compound, space group, method, result
Ag2PbMnCl6, R-3, GGA-PBEsol, "volume of the conventional unit cell (hexagonal axes, 30 atoms) 750.1 Å³"
Ru5Pt, P-62m, GGA-PBEsol, volume of the conventional unit cell (Z = 1) 81.46 Å³